Computed values

| compound | symmetry | theory | result |
|---|---|---|---|
| BeZn$_{3}$TeS$_{3}$ | R3m | r²SCAN | lowest zone-center optical phonon frequency (negative if imaginary) 82.33 cm⁻¹ |
| C8H12FNO4S | P-1 | r2SCAN+rVV10 | elastic shear modulus 5.5 GPa; tensile modulus 14.6 GPa; Poisson's ratio 0.32; density 1.65 g/cm³; bulk modulus 12.5 GPa; universal anisotropy 2.8 |